Simulation summary

- Hf(0001) on top of LiCl(001): r²SCAN+rVV10 with HSE06 band edges electron barrier 3.11 eV
- SiGe channel with an a-GaYO3 dielectric: r²SCAN with hybrid band edges (remark: a learned potential made the glass; this method failed its lab check) electron barrier 0.997 eV, hole barrier 3.546 eV
- Pd5B2/GaAs(100) metal-semiconductor junction: r²SCAN with HSE06 band edges (remark: this method failed its lab check) electron barrier 0.71 eV, hole barrier 0.51 eV
- Pm-3m TiRu(100) contact on R3c LiNbO3(11-20): r²SCAN+rVV10 with HSE06 band edges (remark: this method failed a lab check: a barrier's change between two metals on one substrate) electron barrier 0.56 eV, hole barrier 4.48 eV
- P6/mmm TaB2(10-11) on P63mc CdSe(0001)A: r²SCAN+rVV10 with HSE06 band edges (remark: this method failed a lab check: a barrier's change between two metals on one substrate) electron barrier -0.13 eV, hole barrier 1.59 eV
- P63/mmc Ti3Al(0001) contact on Fd-3m MgAl2O4(111): r²SCAN+rVV10 with HSE06 band edges (remark: this method failed a lab check: a barrier's change between two metals on one substrate) electron barrier 2.26 eV, hole barrier 5.01 eV
- Pd(111) on top of MgWO4(010): r²SCAN+rVV10 with HSE06 band edges electron barrier 1.35 eV
- Ni2B/GaAs(100) metal-semiconductor junction: r²SCAN with HSE06 band edges (remark: this method failed its lab check) electron barrier 0.68 eV, hole barrier 0.55 eV